## CsHF [C2/m], oxygen-on-fluorine substitution, site fraction 1/8
PBEsol results
⟨dNN⟩ at the dopant site: 0.994 angstrom
relative change in volume per atom: 16.96 %